DFT results

When Bi1 Pt1 Sb1 [Pca21] is calculated with hybrid DFT (HSE06), the theoretical band gap is 0.00 eV.